Calculated properties

* Sr3Sn5S12 [Ia-3d]: HSE06 theoretical band gap with spin-orbit coupling 0.00 eV
* NpMnSe3 [Cmcm, #63]: r2SCAN theoretical band gap with spin-orbit coupling 0.00 eV